Computed values

Compound & Space group & Theory & Result \\
\hline
ordered Hf0.5Ti0.5O2 & #88 & DFT-PBEsol & cell volume V 250.3 Å³; number of atoms in the cell 24 \\
MoOCl4 & #2 & r2SCAN+rVV10 & unit cell volume 279.4 Å³; number of atoms in the cell 12 \\
PbHfF6 & #67 & DFT-r2SCAN & unit-cell volume (Z = 4) 447.4 Å³ \\
YMgAu2Al2 & #164 & DFT-r2SCAN & unit-cell volume 116.3 Å³; number of formula units Z 1 \\
Zn2SnSe4 & #121 & r2SCAN+D3(BJ) & unit cell volume (14 atoms) 352.6 Å³ \\
Cs4ZnGa2SnTe8 & #9 & DFT-r2SCAN & volume of the conventional unit cell (Z = 4) 2643 Å³ \\
PtMoSe2Te2 & P3m1 & DFT (LDA) & volume of the unit cell (Z = 1) 132.2 Å³ \\
Sc6TaNbO2 & Fm-3m & DFT-HSE06 & cell volume V 695.6 Å³; number of atoms in the cell 40 \\
NaPbF3 & #63 & DFT-r2SCAN & unit cell volume 299.0 Å³; number of formula units Z 4 \\
RbNa2TaS4 & #121 & DFT-r2SCAN & unit cell volume 451.2 Å³; number of formula units Z 2 \\
CSi3O8 & P3m1 & SevenNet-l3i5+D3(BJ) (machine-learned potential) & unit cell volume (Z = 1) 182.6 Å³ \\
In2GaP2As & #71 & DFT-PBEsol & unit-cell volume 236.9 Å³; number of formula units Z 2 \\